When CaLaAl2 (space group Amm2) is calculated with r²SCAN, the total spin moment is 0.00 μB/formula unit.
When Co4Nb2O9 (space group P-3c1) is calculated with PBEsol (remark: in its own antiferromagnetic order), the total magnetic moment is 0.00 μB/formula unit.
We ran r2SCAN+rVV10 on NiMn4S5 (space group I4/m) and found that its total spin moment per formula unit is 0.00 μB.
When W2ReFeB3 (space group Cmcm) is calculated with r²SCAN (remark: the magnetic order is undecided), the total magnetic moment is 1.3 μB/formula unit.